According to DFT-r2SCAN, monoclinic Ca2PdAu [P2_1/m] has a formation energy of -0.8 eV atom⁻¹.
At the DFT-PBEsol level, Nb8Ni3Ru [C2/m] (-3% biaxial strain in the (001) plane, other dimensions held) shows a lowest Γ-point phonon frequency excluding acoustic modes (imaginary reported as negative) of 92.96 1/cm.
At the DFT-r2SCAN level, tetragonal WMn4SiB2 [I4/mcm] shows a rigidity modulus of 115 GPa and a Young's modulus of 277 GPa.
According to DFT-HSE06, BeNiF6 [P21/c] has a calculated band gap E_g of 3.5 eV.
At the r²SCAN+rVV10 level, rhombohedral RbCeTeS [R3m] shows a largest sphere-integrated spin magnetisation of 1.01 μB.
At the DFT-r2SCAN level, monoclinic Zr3NiGa3 [C2/m] shows a plasma frequency ω_p of 2.56 eV, a Fermi-surface rms average of v_F of 2.73 ×10⁵ m/s, a ρλ of 22.7 ×10⁻¹⁶ Ω m², a min. plasma freq. of 1.94 eV, a highest plasma frequency ω_p in any direction of 2.89 eV and a ρλ product along the best axis of 18.9 ×10⁻¹⁶ Ω m².
At the DFT-HSE06 level, orthorhombic AgAu [Pmma] shows a calculated band gap E_g of 0.0 eV.
At the DFT-r2SCAN level, rhombohedral NaSnSb [R3m] shows a formation energy of -0.3 eV atom⁻¹.
At the DFT-r2SCAN level, orthorhombic HgB4O7 [Pmn2_1] shows a percent change in lattice parameter a per 1% change in volume of 0.37, a Δb/b (%) per 1% ΔV/V of 0.34 and a percent c-axis strain at 1% volumetric strain of 0.28.
At the r²SCAN+rVV10 level, MnNi2Bi [P-3m1] shows a highest magnetic moment on any atom of 3.78 μB, a magnetic polarization J of 0.89 T, an absolute value of the spin polarization at E_F of 19 % and a magnetic energy difference ΔE = E_other − E_FM (lowest-energy other order) of 13 meV per magnetic atom.
According to r²SCAN+rVV10 with HSE06 band edges, Zr(0001)/Bi2Se3 monolayer (remark: the sheet didn't stay whole; this method failed a lab check: a barrier's change between two contacts, against spectra) has a Schottky barrier Φ_p of 1.477 eV.
At the r²SCAN+rVV10 shifted to the HSE06 gap level, triclinic C10H22MgN4O16P4 [P-1] shows a n (λ = 589 nm, E at 36° to a) of 1.56, a refractive index at 589 nm at 32° to the c axis of 1.68 and a n(589 nm) at 44° from the b axis of 1.70.
According to DFT-r2SCAN, monoclinic TlCu3Se2 [C2/m] has an electron effective mass m* along a direction tilted 13° from the reciprocal axis a* of 0.27 m₀, a m_e*[010] of 0.32 m₀ and an effective electron mass at 13° to the c direction of 0.65 m₀.
According to DFT-r2SCAN, CeZr3C2N2 [R-3m] (remark: the magnetic order is undecided) has a net spin moment of 0.0 μB/atom.
According to DFT-r2SCAN, orthorhombic PuAmO3 [Pnma] has a magnetic moment at the Pu site of 3.93 μB and a magnetic moment at the Am site of 5.84 μB.
According to DFT-r2SCAN, cubic BaZn13 [Fm-3c] has a density of states at the Fermi energy of 0.15 per eV per atom.
According to DFT-r2SCAN, cubic TbNi4Cd [F-43m] has a mean atoms-in-molecules (AIM) basin volume for Tb of 14.9 Å^3, a mean atoms-in-molecules (AIM) basin volume for Ni of 13.2 Å^3 and a mean atoms-in-molecules (AIM) basin volume for Cd of 16.8 Å^3.
According to DFT-r2SCAN, ErNi4P2 [P42/mnm] (remark: metallic, and in good metals electrons carry most of the heat) has a carrier thermal conductivity LσT at 300 K calculated with PBEsol of 18 W/m-K, a Pugh ratio (K/G) of 2.20, a longitudinal wave speed c_L of 5.85 km s⁻¹, a v_t of 3.11 km s⁻¹, a mean sound speed of 3.48 km s⁻¹, a Debye temperature T_D of 446 K and a theoretical minimum κ_L of 1.2 W/m-K.
According to DFT-r2SCAN, monoclinic HfTi5N5 [C2/m] has an average net Bader charge per Hf atom of 2.18 e, an average net Bader charge per Ti atom of 1.48 e and an average net Bader charge per N atom of -1.92 e.
According to r²SCAN+rVV10, LaScO3(100) (Pnma) with an AlAs(110) (F-43m) overlayer has a work of separation per unit area of 1.93 J m⁻², a shortest interfacial contact distance of 1.78 angstrom and an interfacial dipole of 1.83 eV.
According to DFT-r2SCAN, Au7GaBi2 [P-4m2] has a width of the hyperbolic frequency range of 0.00 eV and a mean imaginary dielectric constant ε₂ due to interband transitions at wavelengths of 800 to 2500 nm of 67.
According to DFT-r2SCAN, orthorhombic MgFeZn [Imma] has a net spin moment of 0.0 μB/atom.
According to r²SCAN + spin-orbit coupling, electron transport in trigonal MgZnSeS [P3m1] has a maximum power factor per unit relaxation time (PF/τ) at 300 K of 1.8 ×10¹⁰ W/(m K² s), a maximum power factor per unit relaxation time (PF/τ) at 600 K of 4.8 ×10¹⁰ W/(m K² s) and a maximum power factor per unit relaxation time (PF/τ) at 900 K of 8.6 ×10¹⁰ W/(m K² s).
According to r²SCAN with HSE06 band edges, Bi_Cs in monoclinic Cs5BiMo4O16 [C2/c] (Wyckoff position 4e (0, 0.06, 0.25), at the chemical potential limit most favorable to the defect) (remark: further charges may be stable) has a defect formation energy E^f for a mid-gap Fermi level of 0.04 eV.